First-principles data

- Bi2K3ScTe6 (C2/m, no. 12): r2SCAN+rVV10 effective mass of holes in the b direction 0.49 mₑ, effective hole mass parallel to a 0.51 mₑ, effective mass of holes along c* 14 mₑ
- AgBiCl2S (Cmcm, no. 63), Cl on the S site, in the growth regime where the defect forms most readily: r2SCAN with HSE06 band edges (remark: further charges may be stable) defect formation energy of the +1 charge state for E_F at the valence band edge -0.77 eV, defect formation energy of the -1 charge state for E_F at the valence band edge 2.65 eV
- orthorhombic diantimony triselenide, Sb self-interstitial: r2SCAN+rVV10 with HSE06 band edges transition level ε(3+/1+) measured from the VBM 0.58 eV, transition level ε(3+/1+) measured down from the CBM 0.83 eV, transition level ε(1+/1-) measured from the VBM 0.97 eV, transition level ε(1+/1-) measured down from the CBM 0.44 eV
- CrRh6V (P4/mmm, no. 123): r2SCAN with spin–orbit coupling local orbital moment on V for spin quantisation along the c axis -0.008 μ_B, vanadium orbital moment m_orb for S ∥ a -0.011 μ_B
- Sb5Y6 (C2/m, no. 12): r2SCAN meta-GGA bulk modulus B_0 54 GPa
- Ag3Ge3P6Sn2 (I-43m, no. 217), Si replacing P: r2SCAN with HSE06 band edges transition level ε(0/1-) measured from the VBM 0.02 eV, transition level ε(0/1-) measured down from the CBM 0.48 eV
- Ag3SnTe4 (I-42m, no. 121): r2SCAN meta-GGA V/N 33 A^3/atom
- NaCuPO4 (P21/c): r2SCAN meta-GGA elastic stiffness constant C11 170 GPa, elastic stiffness constant C12 71.3 GPa, elastic stiffness constant C13 55.9 GPa, elastic stiffness constant C22 156 GPa, elastic stiffness constant C23 57.1 GPa, elastic stiffness constant C33 138 GPa
- AlMg2NbO6 (R3, no. 146): G₀W₀@r2SCAN, before the exciton computed G0W0 band gap without excitonic effects 6.12 eV
- InLaN3Sc (Imm2, no. 44): r2SCAN+rVV10 V/N 15 A^3/atom
- GeLi2S4Zn (I-42m, no. 121): rev-vdW-DF2 (remark: doubtful) CBM effective mass 0.27 mₑ
- K3Cu3As2 (R-3m): r2SCAN meta-GGA position of the strongest infrared absorption band 249 cm⁻¹, intensity of the strongest IR band 251 km/mol, ΣI_IR 689 km/mol, max. polar LO freq. 298 cm⁻¹
- GeLiNbO5 (Pnma, no. 62), free holes: HSE06 with spin–orbit coupling thermoelectric power (TEP) at 600 K with doping of 1e+18 per cubic centimetre 754 uV/K, thermoelectric power (TEP) at 600 K with doping of 1e+19 per cubic centimetre 556 uV/K, thermoelectric power (TEP) at 600 K with doping of 1e+20 per cubic centimetre 358 uV/K, thermoelectric power (TEP) at 600 K with doping of 1e+21 per cubic centimetre 163 uV/K
- trilithium niobate (Li3NbO4) (Pmn21, no. 31): r2SCAN meta-GGA average on-site IFC (Li) 74 N/m, average on-site IFC (Nb) 754 N/m, average on-site IFC (O) 228 N/m
- Zr11N12 (R-3m): r2SCAN meta-GGA V/N 12 A^3/atom
- MgS2Se2Zn3 (R3m, no. 160): DFT (PBEsol) lowest optical phonon frequency at Γ (imaginary shown as negative) 41.67 cm⁻¹